Calculated properties

According to DFT (PBEsol), tetragonal HgSr$_{2}$Na$_{2}$ (#123) has a net moment of 0.00 μB per atom.
According to DFT (r2SCAN), orthorhombic TaTlB$_{2}$O$_{6}$ (#31) has a net moment of 0.00 μB per atom.
At the hybrid DFT (HSE06) level, CaIn2SnO6 (R3) shows a net moment of 0.00 μB per atom.
According to r2SCAN+rVV10, KCaSb (P4/nmm) has a net moment of 0.00 μB per atom.
According to DFT (r2SCAN), FeTcF6 (R-3) has a net moment of 0.00 μB per atom.
According to DFT (PBE), tetragonal palladium monoxide (#84) has a net moment of 0.00 μB per atom.
According to r2SCAN+rVV10, orthorhombic MoWTa (#42) has a net moment of 0.00 μB per atom.
At the DFT (r2SCAN) level, hexagonal AuCsPo (#194) shows a net moment of 0.00 μB per atom.
According to DFT (PBE), chalcopyrite-type LiPN$_{2}$ has a net moment of 0.00 μB per atom.
According to DFT (r2SCAN), cubic ZnZr$_{7}$P$_{8}$ (#225) has a net moment of 0.00 μB per atom.
At the r2SCAN+rVV10 level, trigonal LaNa$_{3}$Br$_{6}$ (#163) shows a net moment of 0.00 μB per atom.
At the DFT (PBE) level, D03 Mg$_{3}$La shows a net moment of 0.00 μB per atom.
According to hybrid DFT (HSE06), rhombohedral Cr$_{5}$Ba$_{6}$SiO$_{16}$ (#146) has a net moment of 0.00 μB per atom.
At the r2SCAN+U level, monoclinic MoZrI$_{2}$Cl$_{5}$ (#13) shows a net moment of 0.00 μB per atom.
At the r2SCAN+rVV10 level, monoclinic HfSiTe$_{4}$ (#12) shows a net moment of 0.00 μB per atom.
At the DFT (r2SCAN) level, hexagonal disodium selenide (#189) shows a net moment of 0.00 μB per atom.